Computed values

compound & space group & method & magnetization M [Bohr magnetons per atom] \\
\hline
Ca2LaAlN & P4/mmm & r²SCAN & 0.1 \\
Co2FeF6 & C2/m & r2SCAN+U & 0.2 \\
Ni17O4(AsO6)2(AsO4)4 & P2/m & r2SCAN+U & 0.0 \\